LDA gives BiSb$_3$Y$_4$ in No. 65 a DOS within ~0.2 eV of E$_F$ of 0.142 states/eV per atom.

TASK predicts that CdNi$_2$Se$_5$Zn$_2$ in No. 119 has a DOS within ~0.2 eV of E$_F$ of 0.527 states/eV per atom.

HSE06 predicts that BInSb$_2$ in No. 115 (uniaxial [100] strain of -2%) has a DOS within ~0.2 eV of E$_F$ of 0.036 states/eV per atom, an E$_{strained}$ − E$_{unstrained}$ of 3.310 meV atom⁻¹ and a σ$_{uniaxial}$ (tensile > 0) of -2.057 GPa.

LDA gives BaIrGe in P4/nmm a DOS within ~0.2 eV of E$_F$ of 0.757 states/eV per atom.

HSE06 predicts that Pd4CuIn in F-43m has a DOS within ~0.2 eV of E$_F$ of 0.540 states/eV per atom.

optB88-vdW gives AlPt$_2$Ti in No. 225 a DOS within ~0.2 eV of E$_F$ of 0.834 states/eV per atom and an average v$_F$ of 3.897 10⁵ m/s.

HSE06 predicts that the (0001) surface of TaZn3 in P63/mmc (20.0 Å film) (remark: doubtful) has a DOS within ~0.2 eV of E$_F$ of 0.338 states/eV per atom.

BLYP predicts that Al$_6$CuPt in No. 123 (under 3 GPa pressure) has a DOS within ~0.2 eV of E$_F$ of 0.349 states/eV per atom.

HSE06 gives BaGaIrSr (11-20) in No. 160 (t$_{film}$ = 4.3 Å) (remark: doubtful) a DOS within ~0.2 eV of E$_F$ of 0.559 states/eV per atom.

LDA gives CGe$_3$Si$_2$ in No. 44 a DOS within ~0.2 eV of E$_F$ of 0.043 states/eV per atom.

HSE06 gives C$_2$N$_3$V$_2$W$_3$ in No. 187 a DOS within ~0.2 eV of E$_F$ of 0.163 states/eV per atom.

r2SCAN+D3(BJ) predicts that PtTa2Te6 in C2/m (at 2 GPa) has a DOS within ~0.2 eV of E$_F$ of 0.393 states/eV per atom.

AM05 predicts that HgSnSe in Cmme (at 4.5 GPa) has a DOS within ~0.2 eV of E$_F$ of 0.141 states/eV per atom.

GGA-PBEsol gives Ag$_2$HfIn in No. 225 a DOS within ~0.2 eV of E$_F$ of 0.349 states/eV per atom, an average v$_F$ of 7.127 10⁵ m/s, a Voigt–Reuss–Hill shear modulus of 29.09 GPa, an isotropic Young's modulus in the Voigt–Reuss–Hill (VRH) scheme of 80.94 GPa, a single-crystal elastic constant C11 of 132.6 GPa and a single-crystal elastic constant C12 of 119.6 GPa.

GGA-PBEsol gives ZrVZn in P4/nmm (at 2.5 GPa) a DOS within ~0.2 eV of E$_F$ of 0.941 states/eV per atom.

GGA-PBEsol predicts that B$_4$GaHf in No. 71 (using the AlGaB$_4$ cell parameters) has a DOS within ~0.2 eV of E$_F$ of 0.182 states/eV per atom.

r2SCAN+SOC gives AgCl$_6$InK (100) in No. 5 (t$_{film}$ = 10.4 Å) a DOS within ~0.2 eV of E$_F$ of 0.565 states/eV per atom.

LDA gives Sn3Te4 in R-3m a DOS within ~0.2 eV of E$_F$ of 0.549 states/eV per atom.

r2SCAN+SOC gives CFe$_2$SnW in No. 123 a DOS within ~0.2 eV of E$_F$ of 0.562 states/eV per atom, a highest spin moment of any atom of 2.303 Bohr magnetons and a largest orbital moment magnitude on any atom of 0.074 Bohr magnetons.

WC gives Nb3Au2 in I4/mmm (+3% uniaxial strain along [001]) a DOS within ~0.2 eV of E$_F$ of 0.731 states/eV per atom.

MS2 predicts that BAl3P3Sb in P3m1 has a DOS within ~0.2 eV of E$_F$ of 0.129 states/eV per atom.

HSEsol gives W2MnCr3 in Amm2 a DOS within ~0.2 eV of E$_F$ of 0.544 states/eV per atom.

GGA-PBEsol gives Hf$_2$N$_4$TiV in No. 166 a DOS within ~0.2 eV of E$_F$ of 0.472 states/eV per atom, a Voigt–Reuss–Hill shear modulus of 174.2 GPa, an isotropic Young's modulus in the Voigt–Reuss–Hill (VRH) scheme of 434.2 GPa, a single-crystal elastic constant C11 of 497.4 GPa, a single-crystal elastic constant C12 of 160.3 GPa and a single-crystal elastic constant C13 of 193.5 GPa.

r²SCAN gives Nb$_2$NiPt in No. 11 (using the Hf$_2$PtNi cell parameters) a DOS within ~0.2 eV of E$_F$ of 1.061 states/eV per atom.

GGA-PBEsol gives hexagonal GeMn$_3$ ((11-20) biaxial strain, ε$_∥$ = +2.4%, ε$_⊥$ = 0) a DOS within ~0.2 eV of E$_F$ of 1.186 states/eV per atom, a near-E$_F$ spin polarization of 36.24 %, a highest spin moment of any atom of 1.600 Bohr magnetons, an E$_{strained}$ − E$_{unstrained}$ of 17.35 meV atom⁻¹ and a direction-averaged in-plane stress σ$_{ip}$ (positive for tension) of 10.14 GPa. Experiment gives unstrained GeMn3 (hexagonal, P63/mmc) an ordered moment of 2 μB (for Mn, neutron diffraction).

BEEF-vdW gives a (101)-cut slab of RuTi$_3$Zn$_2$ (thickness ≈ 9 Å, indexed as {310} in the underlying cubic cell) a DOS within ~0.2 eV of E$_F$ of 0.905 states/eV per atom.

GGA-PBEsol gives MgPt4Ga3 in R-3m (at 8 GPa) a DOS within ~0.2 eV of E$_F$ of 0.287 states/eV per atom.

GGA-PBEsol gives Nb$_2$RhTa$_3$ in No. 123 a DOS within ~0.2 eV of E$_F$ of 0.825 states/eV per atom.

LDA gives La$_4$O in No. 221 a DOS within ~0.2 eV of E$_F$ of 0.959 states/eV per atom.

HSE06 gives CoGa$_5$Lu in No. 123 (uniaxial [110] strain of +1.6%) a DOS within ~0.2 eV of E$_F$ of 0.208 states/eV per atom.

rVV10+SOC gives Hf$_2$S$_3$Se$_3$V in No. 156 a DOS within ~0.2 eV of E$_F$ of 0.244 states/eV per atom, a highest spin moment of any atom of 1.233 Bohr magnetons and a largest orbital moment magnitude on any atom of 0.017 Bohr magnetons.

vdW-DF2 gives RuMo4Ni in P3m1 a DOS within ~0.2 eV of E$_F$ of 0.991 states/eV per atom.